When triclinic YbB2O4Cl (P-1) is calculated with r²SCAN, the total moment μ_tot is 1.00 μB per formula unit. When cubic Fe2Cd2OF6 (Fd-3m) is calculated with PBE+U, the total moment μ_tot is 0.00 μB per formula unit. We ran r2SCAN+rVV10 on orthorhombic CuRbBr2 (Cmcm) and found that its total moment μ_tot is 0.00 μB per formula unit. When half-Heusler PtErSb is calculated with PBE (remark: 4f moments left out), the total moment μ_tot is 0.00 μB per formula unit. We ran rev-vdW-DF2 on alpha-GeTe and found that its total moment μ_tot is 0.00 μB per formula unit. We ran PBEsol+SOC on monoclinic MoLi2Na2O4 (C2/m) (remark: another spin order may be lower) and found that its total moment μ_tot is 2.00 μB per formula unit. We ran r2SCAN+U on InTi2RuO5 (Pmma) and found that its total moment μ_tot is 0.00 μB per formula unit. We ran r2SCAN+rVV10 on monoclinic Sn2VSe4Te2 (C2/m) (remark: not the ground state) and found that its total moment μ_tot is 1.80 μB per formula unit.